- Cu2HgSnSeS3 (space group Cm): r²SCAN + SOC (remark: The undoped crystal's own electrons and holes change the coefficient by 10 μV/K or more up to 10¹⁹ per cm³ at 300 K, up to 10²⁰ at 600 K and up to 10²⁰ at 900 K, and the second set's often at heavier doping and lower temperature too. Those values, of which some even have their sign reversed, hang on the gap, and on giving electrons and holes the same relaxation time. r2SCAN usually makes a gap too narrow. HSE06 gives these bands a gap of 0.62 eV) conductivity-to-relaxation-time ratio (undoped, most conductive direction, 300 K) 0.67 ×10¹⁸ per Ω m s, conductivity-to-relaxation-time ratio (undoped, most conductive direction, 600 K) 2.1 ×10¹⁸ per Ω m s, conductivity-to-relaxation-time ratio (undoped, most conductive direction, 900 K) 4.1 ×10¹⁸ per Ω m s, undoped σ/τ along the second-best conducting axis at 300 K 0.49 ×10¹⁸ per Ω m s, undoped σ/τ along the second-best conducting axis at 600 K 1.7 ×10¹⁸ per Ω m s, undoped σ/τ along the second-best conducting axis at 900 K 3.5 ×10¹⁸ per Ω m s
- W2GaC (space group R3m): HSE (remark: without LO-TO splitting) ω_max(Γ) 693 cm^-1
- Sc4FeCo3 (space group P4/mmm): DFT-LDA (remark: doubtful: it includes the strain energy of another functional's geometry) E_form -0.34 eV/atom
- Hf6GaAs2 (space group P-62m): r²SCAN mean atomic volume 19.3 Å^3/atom
- Mg3V2O8(110) slab (space group Cmce), outermost layer O, subsurface a half layer of O and MgVO, from the bulk band edges: r²SCAN conduction band minimum below the vacuum level 4.50 eV
- ScAgAuZn (space group F-43m): r²SCAN volume-specific absorption cross-section σ_abs/V of a small sphere in H₂O (400–700 nm) 27 μm²/μm³, volume-specific absorption cross-section σ_abs/V of a small sphere in H₂O (700–1350 nm) 3.8 μm²/μm³
- EuPd2(SO4)4 (space group C2/m): r²SCAN spontaneous magnetization 0.18 T, DOS spin polarization at E_F 100 %
- Ba2IrO3 (space group Immm): r²SCAN L* value 63, a* 12, CIELAB b* 25, C* value in CIELAB color space 28
- Pd14PtAg (space group Amm2): r²SCAN + SOC spin contribution to the magnetization 0.27 T
- FeCoAl2 (space group Fm-3m), pressurized to 10 GPa: DFT-LDA density of electronic states g(E) within roughly 0.2 eV on either side of the Fermi level 0.846 states/eV per atom, average electron speed at the Fermi level 3.071 10⁵ m/s
- K2OsBr4Cl2 (space group C2/m): r²SCAN+rVV10 m_e* (5° from a*) 4.7 m0, effective mass m_n* for electrons 5° away from the c axis 13 m0, electron effective mass m_e* along the b direction 16 m0
- LaCuOSe(101) [P4/nmm]/BaCu2Se2(001) [Pnma] heterointerface: r²SCAN+rVV10 with HSE06 band edges valence band offset (LaCuOSe relative to BaCu2Se2) 0.0116 eV, conduction band offset (LaCuOSe relative to BaCu2Se2) 0.946 eV
- BaGa2B2O7 (space group Cmcm), at 600 kelvin: r²SCAN κ_L along a 1.8 W m-1 K-1, lattice thermal conductivity along the b axis 2.1 W m-1 K-1, c-axis phonon thermal conductivity k_ph 2.4 W m-1 K-1
- Ca2Pd4As3 (space group I-4m2): r²SCAN bulk modulus K 98 GPa
- LaY3Rh3PtSbTe3 (space group R3m): AMSET without the carriers' screening of phonons (r²SCAN's bands fitted to HSE06's, with spin-orbit coupling) fraction of hole scattering due to polar phonons in the pure crystal at 600 K 96 %, AMSET p-type PF_best/PF_worst at 600 K and the optimal doping for the best axis 1.1, peak thermoelectric power factor (PF) for holes along the most favorable axis calculated with AMSET at 600 K 33.6 μW/(cm K²), p-type conductivity at p = 10¹⁹ cm⁻³ and 600 K (AMSET) 315 S/cm, μ_p from AMSET at 600 K and 10¹⁹ holes/cm³ 197 cm²/Vs
- K2LaIO6 (space group Fm-3m): r²SCAN average Bader volume of K 18.2 Å3, average Bader volume of La 18.2 Å3, average Bader volume of I 8.3 Å3, average Bader volume of O 15.0 Å3